Simulation summary

| Crystal | Symmetry | experiment | Functional | Remark | Result |
|---|---|---|---|---|---|
| tetragonal ReCs₂Cl₅F | I4mm, No. 107 | - | r2SCAN+rVV10 | - | distance to the convex hull 19 meV atom⁻¹; energy of cohesion 3.77 eV/atom; crystal density 4.21 g/cm³; formation energy E_f calculated with spin–orbit coupling (SOC) -1.878 eV/atom |
| monoclinic NaClF₆ | C2/m, No. 12 | - | r2SCAN+rVV10 | - | distance to the convex hull 52 meV atom⁻¹; energy of cohesion 2.21 eV/atom; crystal density 2.84 g/cm³ |
| monoclinic Be₂NaAsH₂ | P2₁/m, No. 11 | - | DFT-r2SCAN | - | distance to the convex hull 0.0 meV atom⁻¹; energy of cohesion 3.03 eV/atom; crystal density 2.38 g/cm³ |
| tetragonal AuU₂Sb₄ | P4̄m2, No. 115 | - | r2SCAN+rVV10 | - | distance to the convex hull 0.0 meV atom⁻¹; energy of cohesion 4.38 eV/atom; crystal density 10.38 g/cm³ |
| rhombohedral Mo₃Se₃I | R3̄, No. 148 | - | DFT-r2SCAN | - | distance to the convex hull 0.0 meV atom⁻¹; energy of cohesion 4.26 eV/atom; crystal density 6.63 g/cm³; formation energy E_f calculated with spin–orbit coupling (SOC) -0.582 eV/atom |
| tetragonal RaLi₄N₂ | I4₁/amd, No. 141 | - | DFT-r2SCAN | - | distance to the convex hull 16 meV atom⁻¹; energy of cohesion 2.90 eV/atom; crystal density 4.33 g/cm³; formation energy E_f calculated with spin–orbit coupling (SOC) -0.425 eV/atom |
| monoclinic NpNaF₅ | C2/c, No. 15 | - | DFT-r2SCAN | - | distance to the convex hull 97 meV atom⁻¹; energy of cohesion 5.06 eV/atom; crystal density 4.65 g/cm³; formation energy E_f calculated with spin–orbit coupling (SOC) -3.657 eV/atom |
| Fr2MgSn | Cmcm | - | DFT-r2SCAN | - | distance to the convex hull 1 meV atom⁻¹; crystal density 4.88 g/cm³; formation energy E_f calculated with spin–orbit coupling (SOC) -0.206 eV/atom |
| CsTl2CdCl5 | I4/mcm | - | r2SCAN+rVV10 | - | distance to the convex hull 29 meV atom⁻¹; energy of cohesion 3.03 eV/atom; crystal density 5.13 g/cm³; formation energy E_f calculated with spin–orbit coupling (SOC) -1.505 eV/atom |
| cubic Na₃SbTe₃ | P2₁3, No. 198 | - | r2SCAN+rVV10 | - | distance to the convex hull 9 meV atom⁻¹; energy of cohesion 2.73 eV/atom; crystal density 4.40 g/cm³; formation energy E_f calculated with spin–orbit coupling (SOC) -0.763 eV/atom |
| monoclinic C₁₂H₈CoCuN₈O₄ | C2/c, No. 15 | - | r2SCAN+rVV10 | - | distance to the convex hull 301 meV atom⁻¹; energy of cohesion 5.12 eV/atom; crystal density 1.77 g/cm³ |
| monoclinic Dy₂NdCs₃Te₆ | C2/m, No. 12 | - | r2SCAN+rVV10 | 4f levels left out | distance to the convex hull 3 meV atom⁻¹; crystal density 5.73 g/cm³; formation energy E_f calculated with spin–orbit coupling (SOC) -1.654 eV/atom |
| orthorhombic Ca₁₃Sr₃ | Amm2, No. 38 | - | DFT-r2SCAN | - | distance to the convex hull 0.0 meV atom⁻¹; energy of cohesion 2.04 eV/atom; crystal density 1.79 g/cm³ |
| monoclinic Ca₅Ge₂N₆ | C2/m, No. 12 | - | DFT-r2SCAN | - | distance to the convex hull 0.0 meV atom⁻¹; energy of cohesion 4.54 eV/atom; crystal density 3.68 g/cm³ |
| monoclinic HoPm₂Na₃Se₆ | C2/m, No. 12 | - | r2SCAN+rVV10 | 4f levels left out | distance to the convex hull 3 meV atom⁻¹; crystal density 5.33 g/cm³ |
| orthorhombic AlNaSeS | I2₁2₁2₁, No. 24 | - | DFT-r2SCAN | - | distance to the convex hull 7 meV atom⁻¹; energy of cohesion 3.86 eV/atom; crystal density 2.76 g/cm³ |
| monoclinic C₁₈H₁₇NO₄ | P2₁, No. 4 | - | r2SCAN+rVV10 | - | distance to the convex hull 203 meV atom⁻¹; energy of cohesion 5.07 eV/atom; crystal density 1.42 g/cm³ |
| rhombohedral SnSc₂NiO₆ | R3, No. 146 | - | r2SCAN+U | - | distance to the convex hull 59 meV atom⁻¹; crystal density 5.27 g/cm³; formation energy E_f calculated with spin–orbit coupling (SOC) -2.748 eV/atom |
| InAl3P4 | P-43m | - | DFT-r2SCAN | - | distance to the convex hull 12 meV atom⁻¹; energy of cohesion 3.98 eV/atom; crystal density 3.05 g/cm³ |
| C6H16Cl4N2Pb | P21/c | - | r2SCAN+rVV10 | - | distance to the convex hull 142 meV atom⁻¹; energy of cohesion 3.89 eV/atom; crystal density 2.28 g/cm³; formation energy E_f calculated with spin–orbit coupling (SOC) -0.380 eV/atom |
| monoclinic Pu₂LaRb₃Se₆ | C2/m, No. 12 | - | r2SCAN+rVV10 | - | distance to the convex hull 0.0 meV atom⁻¹; energy of cohesion 4.44 eV/atom; crystal density 5.80 g/cm³; formation energy E_f calculated with spin–orbit coupling (SOC) -1.896 eV/atom |
| monoclinic BiLaO₄ | C2/c, No. 15 | - | DFT-r2SCAN | - | distance to the convex hull 18 meV atom⁻¹; energy of cohesion 5.09 eV/atom; crystal density 7.67 g/cm³; formation energy E_f calculated with spin–orbit coupling (SOC) -2.081 eV/atom |
| orthorhombic Nb₂InF₁₁ | Ibam, No. 72 | - | DFT-r2SCAN | - | distance to the convex hull 40 meV atom⁻¹; energy of cohesion 4.90 eV/atom; crystal density 3.34 g/cm³ |
| trigonal Mg₅Te₄S | P3m1, No. 156 | - | r2SCAN+rVV10 | - | distance to the convex hull 50 meV atom⁻¹; energy of cohesion 3.33 eV/atom; crystal density 3.55 g/cm³; formation energy E_f calculated with spin–orbit coupling (SOC) -1.106 eV/atom |
| Rb2Pb2(CO3)3 | I213 | - | DFT-r2SCAN | - | distance to the convex hull 0.0 meV atom⁻¹; energy of cohesion 5.12 eV/atom; crystal density 5.22 g/cm³; formation energy E_f calculated with spin–orbit coupling (SOC) -1.606 eV/atom |
| NH3 | P213 | density = 0.85 g/cm³ (solid, 77 K) | r2SCAN+rVV10 | - | distance to the convex hull 0.0 meV atom⁻¹; energy of cohesion 3.32 eV/atom; crystal density 0.97 g/cm³ |
| triclinic UCrCsS₄ | P1̄, No. 2 | - | r2SCAN+rVV10 | - | distance to the convex hull 107 meV atom⁻¹; energy of cohesion 4.69 eV/atom; crystal density 4.80 g/cm³; formation energy E_f calculated with spin–orbit coupling (SOC) -1.424 eV/atom |
| monoclinic VMg₅I₁₂ | C2/m, No. 12 | - | r2SCAN+U+rVV10 | - | distance to the convex hull 0.0 meV atom⁻¹; crystal density 4.60 g/cm³; formation energy E_f calculated with spin–orbit coupling (SOC) -1.130 eV/atom |
| monoclinic SnKCsS₃ | C2/m, No. 12 | - | r2SCAN+rVV10 | - | distance to the convex hull 0.0 meV atom⁻¹; energy of cohesion 3.53 eV/atom; crystal density 3.30 g/cm³; formation energy E_f calculated with spin–orbit coupling (SOC) -1.131 eV/atom |
| Li4SrBr6 | Cmcm | - | DFT-r2SCAN | - | distance to the convex hull 17 meV atom⁻¹; energy of cohesion 3.37 eV/atom; crystal density 3.78 g/cm³ |
| orthorhombic Sb₂TeSe₂ | Pnma, No. 62 | - | r2SCAN+rVV10 | - | distance to the convex hull 92 meV atom⁻¹; energy of cohesion 2.85 eV/atom; crystal density 5.58 g/cm³; formation energy E_f calculated with spin–orbit coupling (SOC) -0.144 eV/atom |
| Cs5AgO2Te | P4/mmm | - | r2SCAN+rVV10 | - | distance to the convex hull 24 meV atom⁻¹; energy of cohesion 2.85 eV/atom; crystal density 4.52 g/cm³; formation energy E_f calculated with spin–orbit coupling (SOC) -1.155 eV/atom |